{"formula": "Th10Hf5TiO32", "sg": "P2", "xc": "r²SCAN", "volume of the conventional unit cell [Å³]": 660.5, "number of atoms in the cell": 48}
{"formula": "GdIr3B2", "sg": "P6/mmm, #191", "xc": "r²SCAN", "volume of the conventional unit cell (6 atoms) [Å³]": 80.34}
{"formula": "MgZnO2", "sg": "Pna2_1, #33", "xc": "rigid-ion Morse (force field)", "volume of the conventional unit cell [Å³]": 189.6, "number of formula units Z": 4}
{"formula": "wurtzite InP", "sg": "P63mc", "xc": "PBEsol", "volume of the conventional unit cell [Å³]": 101.1, "number of atoms in the cell": 4, "volume per atom [Å³]": 25.27}
{"formula": "CaSbIO7", "sg": "Imma, #74", "xc": "r2SCAN+rVV10", "volume of the conventional unit cell (40 atoms) [Å³]": 551.2}
{"formula": "Fe2Pd6Cu", "sg": "Fmmm, #69", "xc": "r²SCAN", "volume of the conventional unit cell [Å³]": 507.9, "number of formula units Z": 4, "volume per atom [Å³]": 14.11}
{"formula": "GaAlAsSb", "sg": "Pmc2_1, #26", "xc": "r²SCAN", "volume of the conventional unit cell [Å³]": 207.0, "number of formula units Z": 2}
{"formula": "NaRhAs", "sg": "P4/nmm, #129", "xc": "r2SCAN+rVV10", "volume of the conventional unit cell [Å³]": 111.8, "number of atoms in the cell": 6}
{"formula": "La2Cr2CSi2", "sg": "I4/mmm, #139", "xc": "PET-OMat-S (machine-learned potential)", "volume of the conventional unit cell [Å³]": 267.8, "number of formula units Z": 2}
{"formula": "GeZr2TiO8", "sg": "Cmm2, #35", "xc": "PBEsol", "volume of the conventional unit cell [Å³]": 270.6, "number of formula units Z": 2}
{"formula": "SrNi2Ge", "sg": "P6_3/mmc, #194", "xc": "LDA", "volume of the conventional unit cell (Z = 2) [Å³]": 144.7}
{"formula": "CsTl3Sn2Cl12", "sg": "P-4m2, #115", "xc": "PBEsol", "volume of the conventional unit cell [Å³]": 499.0, "number of formula units Z": 1, "volume per atom [Å³]": 27.72}
{"formula": "wurtzite InSb", "sg": "P63mc", "xc": "HSEsol", "volume of the conventional unit cell (Z = 2) [Å³]": 135.7}
{"formula": "Ba2AlSnP", "sg": "P2_1/m, #11", "xc": "SG4", "volume of the conventional unit cell [Å³]": 333.8, "number of formula units Z": 2}
{"formula": "scheelite-type HfSiO4", "sg": "I41/a", "xc": "r²SCAN", "volume of the conventional unit cell [Å³]": 233.0, "number of formula units Z": 4}
{"formula": "AuAsP2Se7", "sg": "C2, #5", "xc": "SevenNet-l3i5+D3(BJ) (machine-learned potential)", "volume of the conventional unit cell [Å³]": 543.8, "number of formula units Z": 2}